First-principles data

Calculations on Cs2AgAlSb2 [Ibam] with hybrid DFT (HSE06) yield a calculated Eg (direct) of 0.72 eV, a calculated electronic band gap Eg with SOC included of 0.53 eV and a calculated smallest same-k valence-to-conduction gap with SOC of 0.58 eV.
Calculations on Na3TbMo2O6 [C2/m] with hybrid DFT (HSE06) (remark: 4f levels left out) yield a calculated Eg (direct) of 3.67 eV.
With hybrid DFT (HSE06), we obtain for KSr2Ti3ON5 [P4/nmm] a calculated Eg (direct) of 1.76 eV.
Calculations on PtVS4 [P1] with hybrid DFT (HSE06) yield a calculated Eg (direct) of 1.16 eV and a calculated electronic band gap Eg with SOC included of 1.12 eV.
Calculations on Cs3LiPu2Se6 [C2/m] with hybrid DFT (HSE06) yield a calculated Eg (direct) of 1.28 eV.
With hybrid DFT (HSE06), we obtain for C10H10FNO3S [P-1] a calculated Eg (direct) of 2.49 eV and a calculated electronic band gap Eg with SOC included of 2.49 eV.
Calculations on TlInPaBr6 [P-31c] with hybrid DFT (HSE06) yield a calculated Eg (direct) of 3.31 eV.
Calculations on VO2 [I4/m] with r2SCAN+U yield a calculated Eg (direct) of 1.06 eV.
With DFT (r2SCAN), we obtain for NaSrBiO3 [P21/m] a calculated Eg (direct) of 2.82 eV and a calculated electronic band gap Eg with SOC included of 2.41 eV.
With hybrid DFT (HSE06), we obtain for BaMg2F6 [P4/mmm] a calculated Eg (direct) of 9.52 eV and a calculated electronic band gap Eg with SOC included of 9.37 eV.
With HSE06+D3, we obtain for ZnGeAsP [I212121] a calculated Eg (direct) of 1.82 eV, a D_calc of 4.92 g/cm^3 and a decomposition energy (negative if stable) of 6 meV atom⁻¹.
Calculations on Rb2TlScBr6 [R-3] with hybrid DFT (HSE06) yield a calculated Eg (direct) of 4.01 eV, a calculated electronic band gap Eg with SOC included of 3.83 eV and a calculated smallest same-k valence-to-conduction gap with SOC of 3.87 eV.
With hybrid DFT (HSE06), we obtain for Cm4Zr3TiO14 [R-3m] a calculated Eg (direct) of 4.25 eV and a calculated electronic band gap Eg with SOC included of 3.67 eV.
Calculations on Ca12Al14O33 [I-4] (using the r²SCAN-relaxed structure) with an optimally tuned hybrid yield a calculated Eg (direct) of 4.42 eV. In the lab, Ca12Al14O33 (I-43d) shows a band gap of 6.5 eV (undoped insulator, to cage conduction band).
Calculations on C8H2Cl5N [P21/m] with hybrid DFT (HSE06) yield a calculated Eg (direct) of 3.52 eV and a calculated electronic band gap Eg with SOC included of 3.46 eV.
With hybrid DFT (HSE06), we obtain for Na2CeNpTe4 [P2/m] a calculated Eg (direct) of 1.49 eV.
Calculations on C2H4LiN5O6 [C2/c] with hybrid DFT (HSE06) yield a calculated Eg (direct) of 4.14 eV and a calculated electronic band gap Eg with SOC included of 4.08 eV.
With r2SCAN+U, we obtain for CrHfSbO6 [P21/c] a calculated Eg (direct) of 2.79 eV and a calculated electronic band gap Eg with SOC included of 2.71 eV.
With hybrid DFT (HSE06), we obtain for TlCrMoF6 [C2/c] a calculated Eg (direct) of 3.81 eV.
With DFT (r2SCAN), we obtain for CsLuSc2Zr2N6 [P63/mmc] a calculated Eg (direct) of 1.72 eV.
Calculations on PbYCuTe3 [Cmcm] with hybrid DFT (HSE06) yield a calculated Eg (direct) of 1.56 eV, a calculated electronic band gap Eg with SOC included of 0.69 eV and a calculated smallest same-k valence-to-conduction gap with SOC of 1.24 eV.
Calculations on Ca2H3I [P-3m1] with hybrid DFT (HSE06) yield a calculated Eg (direct) of 3.17 eV.
Calculations on Ba3MoO6 [C2/m] with GW (G0W0 from r2SCAN) yield a calculated Eg (direct) of 4.01 eV, a Z factor at the valence band edge of 0.73, a QP weight at the CBM of 0.79, a calculated electronic band gap Eg with SOC included of 3.60 eV and a calculated smallest same-k valence-to-conduction gap with SOC of 4.00 eV.
With hybrid DFT (HSE06), we obtain for Zn3Si7P6 [I-43m] a calculated Eg (direct) of 1.63 eV.
With hybrid DFT (HSE06), we obtain for Cu2MgV2O8 [P21/c] a calculated Eg (direct) of 3.43 eV.
With hybrid DFT (HSE06), we obtain for C4H12O3P2 [C2/c] a calculated Eg (direct) of 7.32 eV and a calculated electronic band gap Eg with SOC included of 7.32 eV.
Calculations on Ac3Nb2N5S2 [I4/mmm] with hybrid DFT (HSE06) yield a calculated Eg (direct) of 0.92 eV, a calculated electronic band gap Eg with SOC included of 0.67 eV and a calculated smallest same-k valence-to-conduction gap with SOC of 0.81 eV.
With hybrid DFT (HSE06), we obtain for BiIn3S6 [P21/m] a calculated Eg (direct) of 2.38 eV.
With hybrid DFT (HSE06), we obtain for cubic CsGeBr3 a calculated Eg (direct) of 0.86 eV, a calculated electronic band gap Eg with SOC included of 0.69 eV and a calculated smallest same-k valence-to-conduction gap with SOC of 0.69 eV.
With r2SCAN+rVV10, we obtain for PbSnCl4 [P21/c] a calculated Eg (direct) of 2.91 eV and a calculated electronic band gap Eg with SOC included of 2.12 eV.
With hybrid DFT (HSE06), we obtain for NaPuVCl6 [P-31c] a calculated Eg (direct) of 2.79 eV.